Calculated properties

Formula; Symmetry; Theory; Remark; K/G; vl [km s⁻¹]; Transverse acoustic velocity [km s⁻¹]; Average sound speed v_avg [km s⁻¹]; Characteristic Debye temperature Θ [K]; Lower limit of lattice thermal conductivity [W/(m K)]
Ag6HfF12; R-3, #148; DFT (r2SCAN); metallic, and in good metals electrons carry most of the heat; 6.11; 3.48; 1.28; 1.45; 174; 0.55
La3RhGa3Sn2; P-62m, #189; DFT (r2SCAN); metallic, and in good metals electrons carry most of the heat; 1.89; 3.86; 2.15; 2.39; 244; 0.53
Ca4IrGa12; Im-3m, #229; DFT (r2SCAN); metallic, and in good metals electrons carry most of the heat; 2.12; 4.24; 2.28; 2.54; 283; 0.68
PbBe2(PO4)2; P21/c; DFT (r2SCAN); -; 1.77; 5.46; 3.10; 3.45; 450; 1.2